Compound & Space group & Method & Remark & Result \\
\hline
zinc-blende AlAs & - & PBEsol+D3 & - & unit cell volume 183.8 Å³; number of formula units Z 4 \\
CsFeMo2O8 & No. 147 & r2SCAN+U & - & cell volume (12 atoms) 220.8 Å³ \\
Zn$_2$Al & Cmcm, no. 63 & PBEsol & - & unit-cell volume 185.2 Å³; number of atoms in the cell 12 \\
Se$_2$S & C2, no. 5 & rVV10 & doubtful: it relaxed to a cell whose proportions differ from the given one's by over 8% & cell volume V 154.3 Å³; number of atoms in the cell 6 \\
Ge & P4$_3$2$_1$2, no. 96 & PET-OMat-S (machine-learned potential) & - & cell volume 260.0 Å³; number of atoms in the cell 12; volume per atom 21.67 Å³ \\
Ac$_2$CuGa$_3$ & P6/mmm, no. 191 & r²SCAN & - & conventional cell volume 305.8 Å³; number of atoms in the cell 12; volume per atom 25.48 Å³ \\
Rb$_2$CrTlF$_6$ & Fm-3m, no. 225 & PBEsol & - & conventional cell volume (40 atoms) 723.9 Å³ \\
ZrNbTa$_2$Si$_4$ & Pmmm, no. 47 & PBEsol & - & unit cell volume 127.3 Å³; number of atoms in the cell 8 \\